{"compound": "CrRh₁₂Zn₃", "space_group": "#123", "method": "r2SCAN", "maximum spin moment within an atomic sphere [μB]": 2.56}
{"compound": "Mn₂SnZr₂", "space_group": "#65", "method": "r2SCAN", "maximum spin moment within an atomic sphere [μB]": 3.46}
{"compound": "Sc4ZrGa5", "space_group": "P4/mmm", "method": "r2SCAN", "maximum spin moment within an atomic sphere [μB]": 0.27}
{"compound": "CoNb₂Pt", "space_group": "#123", "method": "r2SCAN", "maximum spin moment within an atomic sphere [μB]": 1.43}